r²SCAN+SOC gives hole transport in As1 Ca3 Cl3 (Pm-3m) a thermoelectric power at 600 K and a carrier density of 1e+18 cm⁻³ of 566 uV/K, a thermoelectric power at 600 K and a carrier density of 1e+19 cm⁻³ of 369 uV/K, a thermoelectric power at 600 K and a carrier density of 1e+20 cm⁻³ of 188 uV/K and a thermoelectric power at 600 K and a carrier density of 1e+21 cm⁻³ of 80 uV/K.

r²SCAN+SOC predicts that n-type carriers in svyatoslavite (CaAl₂Si₂O₈) has a thermoelectric power at 600 K and a carrier density of 1e+18 cm⁻³ of -496 uV/K, a thermoelectric power at 600 K and a carrier density of 1e+19 cm⁻³ of -301 uV/K and a thermoelectric power at 600 K and a carrier density of 1e+20 cm⁻³ of -126 uV/K.

HSE06+SOC predicts that n-type carriers in B6 Ge2 O16 Sr3 (P-1) has a thermoelectric power at 600 K and a carrier density of 1e+18 cm⁻³ of -516 uV/K, a thermoelectric power at 600 K and a carrier density of 1e+19 cm⁻³ of -320 uV/K, a thermoelectric power at 600 K and a carrier density of 1e+20 cm⁻³ of -142 uV/K and a thermoelectric power at 600 K and a carrier density of 1e+21 cm⁻³ of -33 uV/K.

r²SCAN+SOC predicts that hole transport in Cs2 F6 Ge1 (Fm-3m) (remark: The holes are so heavy that they may hop rather than move in bands, which the calculation assumes) has a thermoelectric power at 600 K and a carrier density of 1e+18 cm⁻³ of 905 uV/K, a thermoelectric power at 600 K and a carrier density of 1e+19 cm⁻³ of 707 uV/K, a thermoelectric power at 600 K and a carrier density of 1e+20 cm⁻³ of 509 uV/K and a thermoelectric power at 600 K and a carrier density of 1e+21 cm⁻³ of 309 uV/K.

r²SCAN+SOC predicts that n-type carriers in beta-BaZr(PO₄)₂ has a thermoelectric power at 600 K and a carrier density of 1e+18 cm⁻³ of -594 uV/K, a thermoelectric power at 600 K and a carrier density of 1e+19 cm⁻³ of -397 uV/K, a thermoelectric power at 600 K and a carrier density of 1e+20 cm⁻³ of -208 uV/K and a thermoelectric power at 600 K and a carrier density of 1e+21 cm⁻³ of -64 uV/K.

r²SCAN+SOC gives n-type carriers in Ge1 O4 Sn1 (Cmmm) a thermoelectric power at 600 K and a carrier density of 1e+18 cm⁻³ of -394 uV/K, a thermoelectric power at 600 K and a carrier density of 1e+19 cm⁻³ of -205 uV/K and a thermoelectric power at 600 K and a carrier density of 1e+20 cm⁻³ of -66 uV/K.

r²SCAN+SOC gives n-type carriers in Ba2 S1 Se3 Si1 (P2₁/m) a thermoelectric power at 600 K and a carrier density of 1e+18 cm⁻³ of -631 uV/K, a thermoelectric power at 600 K and a carrier density of 1e+19 cm⁻³ of -433 uV/K, a thermoelectric power at 600 K and a carrier density of 1e+20 cm⁻³ of -241 uV/K and a thermoelectric power at 600 K and a carrier density of 1e+21 cm⁻³ of -96 uV/K.

HSE06+SOC gives hole transport in tetragonal CsAgCl₂ a thermoelectric power at 600 K and a carrier density of 1e+18 cm⁻³ of 729 uV/K, a thermoelectric power at 600 K and a carrier density of 1e+19 cm⁻³ of 531 uV/K, a thermoelectric power at 600 K and a carrier density of 1e+20 cm⁻³ of 332 uV/K and a thermoelectric power at 600 K and a carrier density of 1e+21 cm⁻³ of 136 uV/K.

HSE06+SOC gives holes in Ag2GeTe2Se (Cmc21) a thermoelectric power at 600 K and a carrier density of 1e+18 cm⁻³ of 464 uV/K, a thermoelectric power at 600 K and a carrier density of 1e+19 cm⁻³ of 456 uV/K, a thermoelectric power at 600 K and a carrier density of 1e+20 cm⁻³ of 262 uV/K and a thermoelectric power at 600 K and a carrier density of 1e+21 cm⁻³ of 81 uV/K.

HSE06+SOC predicts that electrons in As2SeS2 (P21/c) has a thermoelectric power at 600 K and a carrier density of 1e+18 cm⁻³ of -534 uV/K, a thermoelectric power at 600 K and a carrier density of 1e+19 cm⁻³ of -338 uV/K, a thermoelectric power at 600 K and a carrier density of 1e+20 cm⁻³ of -154 uV/K and a thermoelectric power at 600 K and a carrier density of 1e+21 cm⁻³ of -33 uV/K.

HSE06+SOC predicts that hole transport in O3 Sc1 Y1 (P6₃cm) has a thermoelectric power at 600 K and a carrier density of 1e+18 cm⁻³ of 764 uV/K, a thermoelectric power at 600 K and a carrier density of 1e+19 cm⁻³ of 566 uV/K, a thermoelectric power at 600 K and a carrier density of 1e+20 cm⁻³ of 370 uV/K and a thermoelectric power at 600 K and a carrier density of 1e+21 cm⁻³ of 187 uV/K.

HSE06+SOC predicts that holes in monoclinic BaBiO3 (C2/m) has a thermoelectric power at 600 K and a carrier density of 1e+18 cm⁻³ of 532 uV/K, a thermoelectric power at 600 K and a carrier density of 1e+19 cm⁻³ of 489 uV/K, a thermoelectric power at 600 K and a carrier density of 1e+20 cm⁻³ of 293 uV/K and a thermoelectric power at 600 K and a carrier density of 1e+21 cm⁻³ of 102 uV/K.